Computed values

At the DFT-r2SCAN level, Cs2AgCoCl6 in Fm-3m shows a calculated E_gap of 0.0 eV.

At the PBE0@PBE level, ZnSiN2 (11-20) in P3m1 (7.7-Å-thick slab) shows a calculated E_gap of 3.2 eV.

At the HSE06@PBE level, BaCaW2O8 in I-4 shows a calculated E_gap of 6.1 eV.

According to DFT-HSE06, Sc2SnF8 in Immm has a calculated E_gap of 5.3 eV.

According to DFT-HSE06, SiOBr2 in I-4 has a calculated E_gap of 6.1 eV.

According to DFT-HSE06, MgAuAs in P4/nmm has a calculated E_gap of 0.0 eV.

According to LAK, Hg2TeSe in P3m1 (superlattice, 3/3 stacking) has a calculated E_gap of 0.0 eV.

According to DFT-HSE06, Mg2OsH6 in P-3m1 has a calculated E_gap of 4.1 eV.

According to DFT-PBE, Er(OH)2Cl in P21/m (remark: 4f levels left out) has a calculated E_gap of 4.7 eV.

At the GW (G0W0 from r²SCAN) level, MgTeO3 in R-3 (start: r²SCAN) shows a calculated E_gap of 5.7 eV.

At the HSE06@PBE level, Li2ZrN2 in P-3m1 (+1% strain applied along the [11-20] axis) shows a calculated E_gap of 2.9 eV.

According to DFT-HSE06, Li2SrSn in P63mc has a calculated E_gap of 0.4 eV.

According to r²SCAN+rVV10, ZnO in Cmc21 has a calculated E_gap of 1.2 eV. Experimentally, ZnO (wurtzite, P63mc) has a band gap of 3.35 eV (300 K, direct).

At the DFT-PBEsol level, AlBN2 in P-4m2 (under biaxial strain of -2% in the (110) plane) shows a calculated E_gap of 2.8 eV.

According to r²SCAN+rVV10, K2SnSe3 in P21/c has a calculated E_gap of 2.0 eV.

At the DFT-PBEsol level, RhTe3 in Pnnm shows a calculated E_gap of 0.0 eV.

According to DFT-r2SCAN, KCdAs3O6 in P3c1 has a calculated E_gap of 2.8 eV.

At the B3LYP level, BeZn2S3 in P3m1 (under biaxial strain of +1% in the (10-10) plane) shows a calculated E_gap of 4.4 eV.

According to r²SCAN+D4, AsBrCl4 in Pmmn has a calculated E_gap of 1.4 eV.